Simulation summary

Compound	Space group	Method	Result
Pb2Cu(AsO4)2	#12	r²SCAN	distance to the next valence band of its spin 0.28 eV
SrAg2F11	#140	r²SCAN	distance to the next valence band of its spin 0.59 eV
CePO4	#14	r2SCAN+U	distance to the next valence band of its spin 0.00 eV; distance to the valence top of the other spin 2.43 eV
Na2InUBr8	#10	r2SCAN+U	distance to the next valence band of its spin 0.00 eV; distance to the valence top of the other spin 2.02 eV
InCrMo2O8	P-3m1	r2SCAN+U	distance to the next valence band of its spin 0.05 eV
K3Cd2OsO6	#12	r²SCAN	distance to the next valence band of its spin 0.12 eV
LiBiNpS4	#74	r2SCAN+rVV10	distance to the next valence band of its spin 0.36 eV
Tutton salt Rb2Co(SO4)2·6H2O	-	r2SCAN+U	distance to the next valence band of its spin 0.00 eV; distance to the valence top of the other spin 0.32 eV